- YAlB4 (space group Cmmm), spin-orbit: if heavy: phonons alone in r2SCAN, at 300 K ρ<sub>ph</sub>(300 K) 11.01 μΩ cm, electron mean free path λ at room temperature (r2SCAN, with any SOC correction) 23.5 nm
- FeCoNi<sub>2</sub> (space group #123): phonons alone in PBEsol, with the spins held in order, at 300 K ρ<sub>ph</sub>(300 K) 2.04 μΩ cm, phonon-limited electron MFP at room temperature 69.1 nm